{"formula": "trigonal MoWTaP3", "sg": "#156", "xc": "DFT-PBEsol", "unit cell volume (6 atoms) [Å³]": 87.69}
{"formula": "tetragonal Cu6Sr2Sb5", "sg": "#139", "xc": "DFT-r2SCAN", "unit cell volume (Z = 2) [Å³]": 564.7, "volume per atom [Å³]": 21.72}
{"formula": "monoclinic Sr2Sb2O2Te3", "sg": "#12", "xc": "DFT-HSE06", "unit cell volume (Z = 2) [Å³]": 495.2}
{"formula": "monoclinic tritin octafluoride", "sg": "#12", "xc": "DFT-r2SCAN", "unit cell volume [Å³]": 356.0, "number of atoms in the cell": 22}
{"formula": "La6Ni2Ga", "sg": "Immm", "xc": "DFT-r2SCAN", "unit cell volume (Z = 4) [Å³]": 1033}
{"formula": "rhombohedral CdPbSeTe", "sg": "#160", "xc": "MACE-MPA-0 (machine-learned potential)", "unit cell volume (hexagonal axes, Z = 3) [Å³]": 352.7}
{"formula": "rhombohedral Al3Re5Hf2", "sg": "#166", "xc": "DFT-r2SCAN", "unit cell volume (hexagonal axes, Z = 3) [Å³]": 464.7}
{"formula": "orthorhombic SnMg4S3Se2", "sg": "#44", "xc": "DFT-HSE06", "unit cell volume (Z = 2) [Å³]": 404.9}
{"formula": "LaNiO3", "sg": "Imma", "xc": "DFT-HSE06", "unit cell volume [Å³]": 220.1, "number of atoms in the cell": 20, "volume per atom [Å³]": 11.01}
{"formula": "Ca2Bi", "sg": "I4/mmm", "xc": "PET-OMat-S (machine-learned potential)", "unit cell volume (12 atoms) [Å³]": 405.3, "volume per atom [Å³]": 33.77}
{"formula": "tetragonal SnHfPb2O6", "sg": "#123", "xc": "DFT-PBE", "unit cell volume (Z = 1) [Å³]": 141.8, "volume per atom [Å³]": 14.18}
{"formula": "monoclinic neodymium phosphate", "sg": "#14", "xc": "r2SCANh", "unit cell volume [Å³]": 293.0, "number of formula units Z": 4}
{"formula": "hexagonal VCrTe4", "sg": "#187", "xc": "rev-vdW-DF2", "unit cell volume [Å³]": 145.9, "number of formula units Z": 1}
{"formula": "rhombohedral Sn2SeS3", "sg": "#166", "xc": "PET-OMAD-S (machine-learned potential)", "unit cell volume (hexagonal axes) [Å³]": 852.0, "number of atoms in the cell": 36}
{"formula": "LiBaF3", "sg": "Pm-3m", "xc": "DFT (LDA)", "unit cell volume [Å³]": 59.41, "number of formula units Z": 1}
{"formula": "rhombohedral Zn2Mg3SeTe4", "sg": "#160", "xc": "DFT-r2SCAN", "unit cell volume (hexagonal axes) [Å³]": 909.7, "number of formula units Z": 3}